Crystal & Symmetry & Method & Result \\
\hline
Ni3AuCu2Sb2 & Amm2 & GGA-PBEsol & volume of the conventional unit cell 227.6 Å³; number of formula units Z 2; volume per atom 14.22 Å³ \\
PdGeBi & C2/m & r2SCAN meta-GGA & volume of the conventional unit cell (12 atoms) 268.9 Å³; volume per atom 22.41 Å³ \\
Cs2GeO3 & C2/m & r2SCAN+rVV10 & volume of the conventional unit cell 570.2 Å³; number of atoms in the cell 24; volume per atom 23.76 Å³ \\
Mg2Ir3Si & P63/mmc & r2SCAN meta-GGA & volume of the conventional unit cell 184.2 Å³; number of formula units Z 2; volume per atom 15.35 Å³ \\
LiAlO$_{2}$ & P4$_{1}$2$_{1}$2 & rigid-ion Morse (force field) & volume of the conventional unit cell (16 atoms) 160.3 Å³ \\
ordered Sr$_{0.5}$Ca$_{0.5}$PdO$_{3}$ & Amm2 & GGA-PBEsol & volume of the conventional unit cell 232.9 Å³; number of atoms in the cell 20; volume per atom 11.65 Å³ \\
HfZr$_{3}$STe$_{7}$ & P3m1 & DFT-LDA & volume of the conventional unit cell 321.9 Å³; number of formula units Z 1 \\
Ge$_{5}$SiN$_{8}$ & I$\bar{4}$ & MACE-MPA-0 (machine-learned potential) & volume of the conventional unit cell 320.1 Å³; number of formula units Z 2 \\